Calculated properties

- rock-salt lutetium monosulfide: HSE06 hybrid DFT cell volume (8 atoms) 155.4 Å³
- Ti2Ta2O9 (C2/m): HSE06 hybrid DFT cell volume 328.6 Å³, number of formula units Z 2
- AgCoF4 (Cmmm): r2SCAN meta-GGA (remark: not the ground state) cell volume (Z = 2) 164.8 Å³
- YHTe2 (P21/m): rVV10 cell volume (Z = 2) 237.7 Å³, volume per atom 29.72 Å³
- SnFe2I6 (C2/m): r²SCAN+rVV10 cell volume (18 atoms) 629.8 Å³
- MgCdS2 (R3m): r²SCANh cell volume (hexagonal axes) 287.5 Å³, number of formula units Z 3
- Cs2Ta2TeSSe4 (P1): HSE06 hybrid DFT cell volume 329.4 Å³, number of formula units Z 1
- Rb2TaOF5 (I4): r²SCAN+rVV10 cell volume (18 atoms) 331.7 Å³, volume per atom 18.43 Å³
- NiRuAl2 (Fm-3m): r2SCAN meta-GGA cell volume 200.9 Å³, number of formula units Z 4
- TaSn2Se4Te2 (P3m1): r²SCAN+D3(BJ) cell volume 242.1 Å³, number of atoms in the cell 9
- MgCdHg2Se4 (Cm): r2SCAN meta-GGA cell volume (16 atoms) 456.3 Å³
- rock-salt NbC (Fm-3m): GGA-PBEsol cell volume (Z = 4) 88.11 Å³
- CuAgIn2S2Se2 (P1): r2SCAN meta-GGA cell volume 195.7 Å³, number of formula units Z 1
- AlBAs2 (P-6m2): PBE+D3 cell volume (Z = 1) 89.90 Å³, volume per atom 22.47 Å³
- PbHfO2S (P4/mmm): GGA-PBE cell volume 88.35 Å³, number of atoms in the cell 5
- NbVO5 (P4/nmm): r2SCAN meta-GGA cell volume 187.5 Å³, number of atoms in the cell 14